* ScGaN2 in C2/m: DD-RSH-CAM calculated minimum vertical band gap 2.867 eV
* indium(III) telluride in Imm2, holes: HSE06+SOC thermoelectric power at 300 K and a carrier density of 1e+18 cm⁻³ 465 μV/K, thermoelectric power at 300 K and a carrier density of 1e+19 cm⁻³ 278 μV/K, thermoelectric power at 300 K and a carrier density of 1e+20 cm⁻³ 128 μV/K, thermoelectric power at 300 K and a carrier density of 1e+21 cm⁻³ 21 μV/K